formula, space group, case, method, remark, result
Na4Ce3HoS8, R-3m, -, r2SCAN, -, electron mass m* in the basal (ab) plane 1.3 mₑ; electron effective mass along c 1.2 mₑ
amorphous Zn80Mg11Ga9 oxide, -, -, r²SCAN+rVV10, a learned potential made the glass, Cahill minimum lattice thermal conductivity at 300 K 0.97 W/m·K; glass-limit thermal conductivity from Cahill's formula for T ≫ ΘD 1.1 W/m·K; vL 5.30 km/s; S-wave velocity 2.59 km/s
HfTiP, Pnma, -, r2SCAN, -, ⟨V_Bader⟩(Hf) 15.5 Å³; ⟨V_Bader⟩(Ti) 11.7 Å³; ⟨V_Bader⟩(P) 21.0 Å³
BeCd6Te7, R3, -, GLLB-SC, -, CBM effective mass 0.10 mₑ
AgCuZrTe3, C2/m, -, r²SCAN+rVV10, -, zz component of the Zr electric-field-gradient tensor in its principal axis system -3.32 ×10²¹ V/m²; asymmetry parameter of the electric field gradient at Zr 0.02; absolute value of the nuclear quadrupole coupling constant of zirconium 14.1 MHz; highest Zr NQR frequency 4.23 MHz
Ca2(C2O4)Cl2·2H2O, C2/m, "S on O's site, site 8j at 0.11 0.32 0.99, in equilibrium with the phases into which the crystal would decompose", r²SCAN with HSE06 band edges, further charges may be stable, formation energy E_f of the defect with charge +1 for a Fermi level at the top of the valence band 0.73 eV; formation energy E_f of the defect with charge 0 for a Fermi level at the top of the valence band 1.98 eV
D03 Ni3Sb, -, -, r2SCAN, -, imaginary dielectric function ε2 (interband only) at 3 eV 9.8; imaginary dielectric function ε2 (interband only) at 5 eV 8.0
SnV3O8, Cm, -, r²SCAN+U, -, NV (300 K) 8.3e+20 per cm³; separation of the two highest valence bands in the VBM spin channel 0.33 eV; magnitude of the VBM offset between spin channels 1.97 eV